Simulation summary

FrTaF6 in R-3 was studied in r2SCAN meta-GGA, where its electron effective mass equals 26.00 electron masses.